First-principles data

compound  symmetry  system  method  result
ordered Ba0.25Sr0.75Al2  P3m1  -  r2SCAN meta-GGA  electric field gradient (EFG) V_zz at barium nuclei 2.12 ×10²¹ V/m²; (V_xx − V_yy)/V_zz at the Ba site 0.00; Ba NQCC (absolute value) 12.1 MHz; highest Ba NQR frequency 6.05 MHz
Sr2Cu2ZrSe5  C2/m  at 300 K  r2SCAN meta-GGA  upper cut-off frequency enclosing 50% of the integrated spectral thermal conductivity κ(ω) 43 cm-1; upper cut-off frequency enclosing 90% of the integrated spectral thermal conductivity κ(ω) 106 cm-1